B2NAs (space group P3m1) / GFN1-xTB (tight binding) / unit cell volume (Z = 1): 39.04 Å³
tetragonal Sr₂Pt₃AuGe₄ (space group P-4m2, no. 115) / r2SCAN meta-GGA / unit cell volume (Z = 1): 200.6 Å³ / volume per atom: 20.06 Å³
tetragonal CrFe₂Ni (space group P4/mmm, no. 123) / r2SCAN meta-GGA / unit cell volume: 46.60 Å³ / number of atoms in the cell: 4
tetragonal ScHfCu₂ (space group P4/mmm, no. 123) / r2SCAN meta-GGA / unit cell volume (4 atoms): 67.78 Å³
A7 Sb / DFT-LDA / unit cell volume (hexagonal axes): 173.3 Å³ / number of atoms in the cell: 6
tetragonal Zr₄PdAu (space group I422, no. 97) / HSE06 hybrid DFT / unit cell volume (12 atoms): 246.5 Å³
monoclinic Ba₂SrMg₂As₄ (space group C2/m, no. 12) / r²SCAN+rVV10 / unit cell volume (Z = 2): 507.1 Å³
monoclinic RbTlEr₄Ta₂W₄O₂₄ (space group P2, no. 3) / PBE0 / unit cell volume: 478.1 Å³ / number of formula units Z: 1
KPN2 (space group Fd-3m) / DFT (PBEsol) / unit cell volume (32 atoms): 411.6 Å³
orthorhombic Mo₂CuRh (space group Pmm2, no. 25) / PET-OMat-S (machine-learned potential) / unit cell volume: 57.20 Å³ / number of formula units Z: 1
cubic BaSrHfZrO₆ (space group F-43m, no. 216) / r²SCAN+rVV10 / unit cell volume: 572.4 Å³ / number of atoms in the cell: 40
tetragonal CdZn₄O₅ (space group I-4m2, no. 119) / DFT (PBEsol) / unit cell volume: 252.5 Å³ / number of formula units Z: 2 / volume per atom: 12.63 Å³